Computed values

At the r²SCAN level, Sr2Ge (space group Fm-3m) shows a total magnetic moment of 0.00 μB per formula unit.
According to B3LYP, Mn$_{3}$Sm$_{2}$Sb$_{4}$S$_{12}$ (space group No. 12) (remark: in its own antiferromagnetic order; 4f moments left out) has a total magnetic moment of 0.00 μB per formula unit.